- B2 RuGa (Pm-3m): anisotropic Eliashberg theory in r2SCAN Tc (anisotropic Eliashberg, r2SCAN, any SOC correction included) 1.0 K
- ZrPd2Al5 (I4/mmm, No. 139): r2SCAN Pd quadrupolar coupling constant CQ (absolute value) 3.00 MHz, highest nuclear quadrupole resonance frequency of palladium 0.901 MHz